First-principles data

rhombohedral Co-Al compound Co5Al2 in R-3m was studied in SevenNet-0 (machine-learned potential) (remark: without LO-TO splitting), where its highest zone-center phonon equals 405 cm-1.
Within r2SCAN with spin–orbit coupling, electrons in the conduction band of orthorhombic yttrium tungsten boride (YWB4) in Pbam (remark: The undoped crystal's own electrons and holes change the coefficient by 10 μV/K or more up to 10¹⁸ per cm³ at 300 K, up to 10¹⁹ at 600 K and up to 10²⁰ at 900 K, and the second set's often at heavier doping and lower temperature too. Those values hang on the gap, and on giving electrons and holes the same relaxation time. r2SCAN usually makes a gap too narrow. HSE06 gives these bands a gap of 0.44 eV) is found to have a highest power factor over relaxation time (300 K) of 26 ×10¹⁰ W/(m K² s), a highest power factor over relaxation time (600 K) of 58 ×10¹⁰ W/(m K² s) and a highest power factor over relaxation time (900 K) of 78 ×10¹⁰ W/(m K² s).
monoclinic VPS4 in C2/m was studied in HSE06, where its calculated band gap equals 0.9 eV.
Within r2SCAN+rVV10, a Pt(111) contact to 1L-GeSe (remark: the sheet didn't stay whole) is found to have a unrelaxed work of separation of 2.494 J/m², a work function of the contact of 5.853 eV and a change of vacuum level on adding the sheet of -1.260 eV.
orthorhombic Sr-Mn-Rh compound Sr2MnRh2 in Immm was studied in r2SCAN, where its log moment slope with log volume equals 0.25 and its hydrostatic bulk modulus equals 62.0 GPa.
monoclinic Pb2NiP2O8 in P2_1/c was studied in r2SCAN+U, where its largest spin moment within a sphere equals 1.72 μB and its best other order less best altermagnet equals -1.2 meV per magnetic atom.
Within r2SCAN+rVV10, tetragonal barium platinum bismuth antimonide (Ba2Pt4BiSb3) in P-4m2 is found to have a wavelength (dip in reflectance) of 470 nm and a reflectance (dip in reflectance) of 34 %.
Within r2SCAN, hexagonal Hf-Mn-Ga compound Hf2MnGa3 in P6_3/mmc is found to have a sizes of spin moments (with spin-orbit coupling, Mn) of 3.36 μB.
Within PET-OMAD-S (machine-learned potential), As substituting for Bi in AuInBi in C2/m (1 in 8) is found to have a substitution energy of 0.4 eV.
rhombohedral barium zirconium nitride (BaZrN2) in R-3m was studied in LDA, where its density of states within about 0.2 eV of the Fermi level equals 0.185 states/eV per atom, its mean Fermi velocity equals 3.036 10⁵ m/s, its shear modulus (Hill average) equals 100.6 GPa, its Young's modulus (Hill average) equals 249.2 GPa, its elastic constant C11 equals 290.7 GPa and its elastic constant C12 equals 82.79 GPa.
Within rev-vdW-DF2, trigonal ordered SnS0.5Se1.5 in P3m1 (lattice parameters set to W2SSe3 values) is found to have a density of states within about 0.2 eV of the Fermi level of 0.555 states/eV per atom.
Within r2SCAN+rVV10, Ba(O2)F3 in P-1 is found to have a calculated layer band gap of 1.40 eV and a calculated layer least direct gap of 1.40 eV.